Simulation summary

PBEsol+DMFT predicts that CoPt2Al4 intermetallic (#166) ((0001)-plane biaxial strain: +2.4%) has a Sommerfeld constant of 3.178 mJ/(mol K²).

PBEsol+DMFT predicts that fct CoPt has a Sommerfeld constant of 43.40 mJ/(mol K²).

PBEsol+DMFT predicts that Sc5Co4Ga intermetallic (#123) has a Sommerfeld constant of 21.43 mJ/(mol K²).

PBEsol+DMFT predicts that a slab model of the (010) surface of V2FePt3 intermetallic (t_film ≈ 11 Å, surface ∥ parent {110}_tet) (remark: not the ground state) has a Sommerfeld constant of 40.320 mJ/(mol K²).

PBEsol+DMFT gives the (110) facet of barium vanadium sulfide (BaVS3) (#36) (thickness t = 11.5 Å) a Sommerfeld constant of 26.325 mJ/(mol K²).

PBEsol+DMFT predicts that Hf2Mn3Fe intermetallic (#166) has a Sommerfeld constant of 46.602 mJ/(mol K²).

PBEsol+DMFT predicts that WCo5Pt6 intermetallic (#65) has a Sommerfeld constant of 267.4 mJ/(mol K²).

PBEsol+DMFT gives NiAg2Cu4 intermetallic (#160) (P = 10 GPa) a Sommerfeld constant of 10.157 mJ/(mol K²).

PBEsol+DMFT gives V2NiPd5 (I4/mmm) a Sommerfeld constant of 145.60 mJ/(mol K²).

PBEsol+DMFT predicts that ScRhAgAu intermetallic (#47) has a Sommerfeld constant of 1.316 mJ/(mol K²).

PBEsol+DMFT predicts that TaCoRh6 intermetallic (#123) has a Sommerfeld constant of 59.656 mJ/(mol K²).

PBEsol+DMFT gives Mg4NiSTe4 (#82) a Sommerfeld constant of 32.02 mJ/(mol K²).

PBEsol+DMFT predicts that α-VIr has a Sommerfeld constant of 4.738 mJ/(mol K²).

PBEsol+DMFT predicts that Y2Zn2Co intermetallic (#71) (P = 15 GPa) has a Sommerfeld constant of 6.875 mJ/(mol K²).

PBEsol+DMFT gives TaMoRu3Ir3 intermetallic (#187) a Sommerfeld constant of 14.480 mJ/(mol K²).

PBEsol+DMFT gives TaW2MoN4 (Amm2) a Sommerfeld constant of 9.752 mJ/(mol K²).

In the lab, V (Im-3m) shows a Sommerfeld coefficient of 9.82 mJ/(mol K²). PBEsol+DMFT predicts that vanadium (V) (#223) has a Sommerfeld constant of 2.913 mJ/(mol K²).

PBEsol+DMFT gives Zr2FeIn intermetallic (#123) a Sommerfeld constant of 19.992 mJ/(mol K²).

PBEsol+DMFT predicts that Ni4Pt4Cu intermetallic (#139) ((110)-plane biaxial strain: -3%) has a Sommerfeld constant of 70.524 mJ/(mol K²).

PBEsol+DMFT predicts that Nb5Rh intermetallic (#10) has a Sommerfeld constant of 14.028 mJ/(mol K²).

PBEsol+DMFT gives Ti2PtAl3 intermetallic (#65) a Sommerfeld constant of 12.984 mJ/(mol K²).

PBEsol+DMFT predicts that Ta2VC2Si (#107) has a Sommerfeld constant of 5.922 mJ/(mol K²).

PBEsol+DMFT gives IrRh6In intermetallic (#123) (+1.5% strain applied along the [001] axis) a Sommerfeld constant of 18.696 mJ/(mol K²).

PBEsol+DMFT gives HfNiCuAl intermetallic (#164) a Sommerfeld constant of 5.128 mJ/(mol K²).